Within HSE06, Mg₃ZnO₂S₂ (Pmm2) is found to have a density ρ of 3.564 g cm⁻³, a mean nearest-neighbour (NN) spacing of 2.124 Å, a cell length a of 3.531 Å, a cell parameter along the b axis of 4.001 Å, a c-axis lattice parameter of 7.729 Å and an average distance between each Mg atom and its closest neighbour of 2.010 Å.
Within r²SCAN, YNiPb₃ intermetallic (I4/mmm) is found to have a density ρ of 10.00 g cm⁻³, an E_coh per atom of 3.67 eV/atom and a density of states at the Fermi level of 0.334 per eV per atom.
Within r²SCAN, Li₅BN₄ (P4/mmm) is found to have a density ρ of 1.61 g cm⁻³, a formation energy with respect to competing phases of 115 meV/atom and an E_coh per atom of 3.94 eV/atom.
Within r2SCAN+U, Ca₃LaCr₂Ti₂O₁₂ (P1) is found to have a density ρ of 4.83 g cm⁻³ and a formation energy with respect to competing phases of 14 meV/atom.